Calculated properties

Q: What does PBEsol give for B6Cr2Li [P6/mmm, no. 191]?
A: The largest atom-resolved magnetic moment is 1.07 Bohr magnetons, the saturation magnetic polarisation J_s is 0.00 T, the magnitude of the spin polarisation P at the Fermi energy is 0.00 % and the lowest energy among non-FM spin configurations, referenced to FM is -55 meV per magnetic atom.

Task: estimate the r2SCAN+rVV10 result for Cl4K6Te [Cmcm, no. 63].
Answer: mean net atomic charge of K from Bader analysis 0.82 e, mean net atomic charge of Te from Bader analysis -1.51 e and mean net atomic charge of Cl from Bader analysis -0.86 e

Q: What does HSE06 give for NOP [Cc, no. 9]?
A: The minimum first-shell coordination distance d_min of N is 1.549 angstrom and the distance from nitrogen to the furthest atom in its first coordination sphere is 1.551 angstrom.

Q: What does r2SCAN+U give for BaF6MoNa [P312, no. 149]?
A: The first-neighbor distance r(Mo–F) is 2.07 angstrom, the first-neighbor distance r(Na–F) is 2.28 angstrom and the first-neighbor distance r(Ba–F) is 2.61 angstrom.

Q: What does r2SCAN give for C2Mn2Ti2V [I4/mmm, no. 139]?
A: The net magnetic moment μ is 0.00 μB/atom.

Task: estimate the r2SCAN+rVV10 result for the (101) facet of CaInSe8Y3Zn [Pmn21, no. 31].
Answer: specific surface energy 0.66 J/m^2

Q: What does rev-vdW-DF2 give for O11Sc2Si4 [P-1, no. 2] (P = 3 GPa)?
A: The electron effective mass is 1.23 m₀.

Q: What does PBEsol+U give for FeH4K2O10S2 [P-1, no. 2]?
A: The net magnetic moment μ is 0.21 μB/atom.

Q: What does PET-MAD-S 1.6 (machine-learned potential) give for InNSc2Y [P4/mmm, no. 123]?
A: The minimum optical phonon frequency ω_min at the Γ point (imaginary modes negative) is 116.1 cm^-1.

Q: What does r2SCAN+rVV10 give for a small hole polaron in BaMg2P2 [P-3m1, no. 164] (remark: no self-trapped carrier was found)?
A: The polaron binding energy is 0.00 eV.

Q: What does r2SCAN give for Pt2Y3Zn3 [P-62m, no. 189]?
A: The Y 4d contribution to N(E_F) in states per eV per Y atom is 0.95, the Pt 5d contribution to N(E_F) in states per eV per Pt atom is 0.15 and the Zn 3d contribution to N(E_F) in states per eV per Zn atom is 0.006.

Task: estimate the r2SCAN+rVV10 result for C5H11Cl2O3V [P-1, no. 2].
Answer: formation energy relative to the convex hull 148 meV/atom, cohesive energy 4.28 eV/atom and crystallographic density D_x 1.86 g/cm^3

Q: What does r2SCAN+U give for Ca2NiO8Ta2 [C2/c, no. 15]?
A: The average on-site plus induced spin moment μ_s per Ni is 2 Bohr magnetons.

Task: estimate the r2SCAN result for CNZr4 [Imma, no. 74].
Answer: crystallographic density D_x 6.43 g/cm^3, energy relative to competing phases 42 meV/atom, cohesive energy 6.89 eV/atom and N(E_F) 0.41 per eV per atom

Task: estimate the r2SCAN+rVV10 result for glassy (SnO2)0.754(GeO2)0.199(In2O3)0.047 (remark: a learned potential made the glass).
Answer: dens. 6.188 g/cm^3, Young modulus 112.241 GPa, average number of nearest neighbors per cation 5.686, average nearest-neighbor bond length 2.039 angstrom and formation energy per atom -1.727 eV/atom

Q: What does r2SCAN give for B9Ba3O18Y [P63/m, no. 176]?
A: The B_0 is 58 GPa.

Q: What does r2SCAN shifted to the HSE06 gap give for BaO4SrTi [I4mm, no. 107]?
A: The index of refraction at 589 nm for light polarized perpendicular to the c-axis is 2.13 and the RI at 589 nm (along c) is 2.18.

Q: What does r2SCAN with spin–orbit coupling give for InAlTe2 [I-42d]?
A: The spin splitting ΔE_VB is 19 meV and the magnitude of the conduction-band spin splitting is 130 meV.

Q: What does r2SCAN+U give for CsI8NpTl2 [P-1, no. 2]?
A: The electric field gradient (EFG) V_zz at cesium nuclei is -1.78 ×10²¹ V/m², the quadrupole asymmetry parameter for cesium is 0.83, the magnitude of the Cs quadrupole coupling constant is 0.147 MHz, the highest-frequency Cs NQR line is 0.029 MHz, the electric field gradient (EFG) V_zz at thallium nuclei is -7.21 ×10²¹ V/m² and the quadrupole asymmetry parameter for thallium is 0.42.

Q: What does GFN1-xTB (tight binding) give for ordered AlP0.25As0.5Sb0.25 [I-42m, no. 121]?
A: The B_0 is 70 GPa.

Task: estimate the r2SCAN result for Mg30ZnSnO32 [P4/mmm].
Answer: first-neighbor distance r(Zn–O) 1.95 angstrom, first-neighbor distance r(Mg–O) 1.96 angstrom and first-neighbor distance r(Sn–O) 2.29 angstrom

Q: What does r2SCAN+rVV10 give for PbSe6Br2 [C2/m]?
A: The mean net atomic charge of Pb from Bader analysis is 1.11 e, the mean net atomic charge of Se from Bader analysis is 0.02 e and the mean net atomic charge of Br from Bader analysis is -0.61 e.

Q: What does r2SCAN give for PdTi5Zn4 [Pmmm, no. 47]?
A: The D(E_F) is 0.57 per eV per atom.

Task: estimate the r2SCAN+rVV10 result for glassy (HfO2)0.913(Al2O3)0.087 (remark: a learned potential made the glass; this method failed its lab check; its conductivities tend to be low).
Answer: thermal conductivity (Allen-Feldman, 300 K) 0.859 W/(m K) and thermal diffusivity coefficient at 300 K 0.335 mm²/s